Simulation summary

Calculations on BaSr2CrO5 (I4/mcm) (at 300 K) with r²SCAN+U yield a frequency below which heat is carried in 100 nm grains (50%) of 72 cm-1 and a frequency below which heat is carried in 100 nm grains (90%) of 329 cm-1. Calculations on Sn$_{2}$ZnPd$_{4}$Ca (R$\bar{3}$m) with r2SCAN meta-GGA yield a field gradient Vzz (Ca) of -1.01 ×10²¹ V/m², a field gradient's asymmetry (Ca) of 0.00, a quadrupole coupling size (Ca) of 0.994 MHz, a highest NQR line (Ca) of 0.213 MHz, a field gradient Vzz (Zn) of -2.56 ×10²¹ V/m² and a field gradient's asymmetry (Zn) of 0.00.